According to r2SCAN, Zr2IrZn (No. 38) has a Bader partial charge averaged over Zr sites of 1.55 e, a Bader partial charge averaged over Ir sites of -2.07 e and a Bader partial charge averaged over Zn sites of -1.03 e.
At the BKS (force field) level, coesite (silica) (-1.2% biaxial strain in the (100) plane) shows an elastic strain energy of 2.343 meV per atom and a mean in-plane stress σ_∥ (positive = tensile) of -2.713 GPa.